Calculated properties

formula & space group & method & result \\
\hline
Pt & Im$\bar{3}$m & r2SCAN meta-GGA & average Pt Bader charge 0.00 e \\
Cu2ZnTiS4 & I-42m, #121 & r2SCAN meta-GGA & average Cu Bader charge 0.57 e; average Zn Bader charge 0.97 e; average Ti Bader charge 1.78 e; average S Bader charge -0.97 e \\
Li$_6$Yb(BO$_3$)$_3$ & P2$_1$/c & r2SCAN meta-GGA & average Li Bader charge 0.90 e; average Yb Bader charge 2.20 e; average B Bader charge 2.40 e; average O Bader charge -1.64 e \\
MgCo$_4$P$_{12}$O$_{36}$ & P1 & r2SCAN+U & average Mg Bader charge 1.77 e; average Co Bader charge 1.74 e; average P Bader charge 3.88 e; average O Bader charge -1.53 e \\